First-principles data

r2SCAN meta-GGA predicts that NbCrPt5 (Cm, no. 8) has a mean atomic volume of 15.3 A^3/atom.
r2SCAN meta-GGA gives Ti4NbVSi4 (P4/m, no. 83) a mean atomic volume of 14.9 A^3/atom.
WC gives NaAg2InCl6 (R3, no. 146) a mean atomic volume of 23.6 A^3/atom.
DFT (PBEsol) predicts that Zr4TiNbN6 (P3m1, no. 156) has a mean atomic volume of 11.2 A^3/atom.
r2SCAN+rVV10 gives SnGeS2 (P21/m) a mean atomic volume of 22.9 A^3/atom.
r2SCAN meta-GGA gives Ti2Ni2Sn (P42/mnm, no. 136) a mean atomic volume of 14.7 A^3/atom.
rVV10 gives CuCN (P6mm, no. 183) a mean atomic volume of 15.6 A^3/atom.
HSE06+D3(BJ) predicts that TaMo3Se7Te (P3m1, no. 156) (under 1.5 GPa pressure) has a mean atomic volume of 19.3 A^3/atom.